Computed values

Compound & Symmetry & Theory & Result \\
\hline
F2LiOV & C2/c, No. 15 & PBE+U & cell volume (Z = 8) 456.8 Å³ \\
AgCu2Se2 & Pmma & r2SCAN+rVV10 & cell volume (10 atoms) 186.4 Å³ \\
Ni7PdGe8 & P-1 & r2SCAN & cell volume 437.4 Å³; number of formula units Z 2 \\
YTaO4 & P21 & PBE & cell volume 145.9 Å³; number of formula units Z 2 \\
arsenopyrite-type RuSbTe & - & r2SCAN & cell volume 267.7 Å³; number of atoms in the cell 12; volume per atom 22.31 Å³ \\
D022-Ga3Ti & - & PBEsol & cell volume (8 atoms) 123.1 Å³ \\
BCRu4Sc2Si2 & Amm2, No. 38 & AM05 & cell volume (20 atoms) 260.6 Å³ \\
tetradymite-type Bi2Te2Se & R-3m & vdW-DF2 & cell volume (hexagonal axes) 573.1 Å³; number of formula units Z 3 \\
CuF6HgRb2 & I4/mmm, No. 139 & r2SCAN+U & cell volume (20 atoms) 326.2 Å³; volume per atom 16.31 Å³ \\
Se3Sn2Tl & Immm, No. 71 & r2SCAN+rVV10 & cell volume (12 atoms) 322.6 Å³ \\
CaSiAs2 & I-42d & PBEsol0 & cell volume (16 atoms) 374.4 Å³ \\
HgI4Li2 & I-42m, No. 121 & r2SCAN+rVV10 & cell volume (Z = 2) 497.7 Å³ \\